Simulation summary

Y3Co11B4 (P6/mmm) by r²SCAN → percentage change in lattice constant a for a volume change of 1% 0.35, % change in c per 1% change in cell volume 0.31
La4In2C (I41/amd) by r²SCAN → optical absorption per unit volume of a small spherical particle in water between 400 and 700 nm 18 μm²/μm³, optical absorption per unit volume of a small spherical particle in water between 700 and 1350 nm 4.2 μm²/μm³
CaFeGe2O6 (C2/c), (001) surface plane, thickness t = 7.8 Å by GGA-PBEsol → DOS within ~0.2 eV of EF 0.284 states/eV per atom, spin polarization near the Fermi level -93.56 %, largest on-site spin moment 3.452 μB
AgC3O2N4H3 (P-1) by GW (G0W0 from r2SCAN) → calculated smallest direct band-gap energy Eg,dir 5.74 eV, spectral weight of the quasiparticle peak at the VBM 0.77, QP weight at the CBM 0.80, calculated Eg (with SOC) 5.61 eV, calculated direct gap Eg,dir with spin-orbit coupling included 5.70 eV
LaY2Pd2 (P4/mbm) by r²SCAN → R(450 nm) 50 %, R(550 nm) 58 %, R(633 nm) 61 %, R(650 nm) 61 %
Co3Al on amorphous Al2O3 by r²SCAN (remark: a learned potential made the glass; this method failed a lab check: effective work function on HfO₂) → effective work function (EWF) 4.018 eV
ErPtGe2 (Immm) by r²SCAN (remark: metallic, and in good metals electrons carry most of the heat) → bulk modulus divided by modulus of rigidity 2.29, P-wave velocity VP 4.25 km s⁻¹, transverse sound velocity 2.23 km s⁻¹, average sound velocity 2.50 km s⁻¹, T_Debye 279 K, κ_min 0.68 W/(m K)
Rb3Bi2SbTe6 (C2/m) by r2SCAN+rVV10 → formation energy -0.69 eV per atom
Ba2FeHfO6 (Fm-3m) by r2SCAN+U → N(EF) with SOC 0.14 per eV per atom
TlAlO2 (Fd-3m) by HSE → calculated smallest direct band-gap energy Eg,dir 3.71 eV, calculated Eg (with SOC) 2.87 eV, calculated direct gap Eg,dir with spin-orbit coupling included 2.87 eV
CaPt2Ga4 (Pnma) by r²SCAN → N(EF) with SOC 0.37 per eV per atom
HoPtGe (Pnma) by r²SCAN → shear modulus μ 61 GPa, Young's modulus 158 GPa